Calculated properties

Within DD-RSH-CAM, a C monovacancy in hexagonal Al₅C₃N (#186) (Wyck. 2b, frac. coords. 1/3 2/3 0.98) (remark: further charges may be stable) is found to have a (+2/+1) thermodynamic transition level above the valence band edge of 1.50 eV, a (+2/+1) thermodynamic transition level below the conduction band edge of 0.39 eV, a (+1/0) thermodynamic transition level above the valence band edge of 1.63 eV and a (+1/0) thermodynamic transition level below the conduction band edge of 0.26 eV.
Ca on Zr's site next to Ca on Zr's site in monoclinic ZrO2 (P21/c) was studied in HSE (remark: the host may rearrange around Ca_Zr–Ca_Zr(-1); the host may rearrange around Ca_Zr–Ca_Zr(-2)), where its (−1/−2) thermodynamic transition level above the valence band edge equals 1.17 eV and its (−1/−2) thermodynamic transition level below the conduction band edge equals 4.04 eV.
As on the N site in w-AlN was studied in DD-RSH-CAM (remark: further charges may be stable), where its (+4/+3) thermodynamic transition level above the valence band edge equals 0.25 eV, its (+4/+3) thermodynamic transition level below the conduction band edge equals 6.22 eV, its (+3/+1) thermodynamic transition level above the valence band edge equals 1.09 eV, its (+3/+1) thermodynamic transition level below the conduction band edge equals 5.38 eV, its (+1/0) thermodynamic transition level above the valence band edge equals 1.77 eV and its (+1/0) thermodynamic transition level below the conduction band edge equals 4.70 eV.
A N monovacancy in orthorhombic SrSi₆N₈ (#44) (Wyckoff position 4c at (0.21, 0, 0.56)) was studied in HSE (remark: further charges may be stable), where its (+2/+1) thermodynamic transition level above the valence band edge equals 0.12 eV, its (+2/+1) thermodynamic transition level below the conduction band edge equals 4.33 eV, its (+1/0) thermodynamic transition level above the valence band edge equals 3.41 eV, its (+1/0) thermodynamic transition level below the conduction band edge equals 1.04 eV, its (0/−1) thermodynamic transition level above the valence band edge equals 3.74 eV and its (0/−1) thermodynamic transition level below the conduction band edge equals 0.71 eV.
A Sb-on-S antisite defect in rhombohedral CdAl₄Sb₄S (#160) was studied in HSE, where its (0/−1) thermodynamic transition level above the valence band edge equals 0.05 eV and its (0/−1) thermodynamic transition level below the conduction band edge equals 1.29 eV.
Within r²SCAN with HSE06 band edges, a Mg monovacancy in orthorhombic MgZn₃O₄ (#31) (remark: further charges may be stable) is found to have a (−1/−2) thermodynamic transition level above the valence band edge of 1.85 eV and a (−1/−2) thermodynamic transition level below the conduction band edge of 1.35 eV.
A vacancy–O defect pair (V_{As}–O_{As}) in B3 AlAs was studied in HSE (remark: the host may rearrange around O_As–v_As(0); the host may rearrange around O_As–v_As(-1); O_As–v_As can rearrange into a lower defect), where its (0/−1) thermodynamic transition level above the valence band edge equals 1.54 eV and its (0/−1) thermodynamic transition level below the conduction band edge equals 0.55 eV.
Within PBE0, Si on the Al site in alpha-Al₂O₃ (#167) (remark: some electrons of Si_Al(-2) may be the host's own) is found to have a (−1/−2) thermodynamic transition level above the valence band edge of 8.12 eV.
Li on Mg's site in MgCdTe2 (P-4m2) was studied in r²SCAN+rVV10 with HSE06 band edges (remark: further charges may be stable), where its (0/−1) thermodynamic transition level above the valence band edge equals 0.41 eV and its (0/−1) thermodynamic transition level below the conduction band edge equals 1.96 eV.
C on the As site in rhombohedral InAlAs₂ (#160) (Wyckoff position 3a (0, 0, 0.62)) was studied in HSE, where its (0/−1) thermodynamic transition level above the valence band edge equals 0.04 eV and its (0/−1) thermodynamic transition level below the conduction band edge equals 1.34 eV.
Within HSE, a Se monovacancy in monoclinic K₂AgAs₃Se₆ (#14) (Wyckoff 4e, x = 0.09, y = 0.22, z = 0.06) (remark: further charges may be stable) is found to have a (+2/+1) thermodynamic transition level above the valence band edge of 0.10 eV, a (+2/+1) thermodynamic transition level below the conduction band edge of 2.03 eV, a (+1/0) thermodynamic transition level above the valence band edge of 0.82 eV and a (+1/0) thermodynamic transition level below the conduction band edge of 1.31 eV.
Within HSE, an As-on-Hf antisite defect in monoclinic HfAs₂O₇ (#14) is found to have a (+1/−1) thermodynamic transition level above the valence band edge of 3.36 eV and a (+1/−1) thermodynamic transition level below the conduction band edge of 2.88 eV.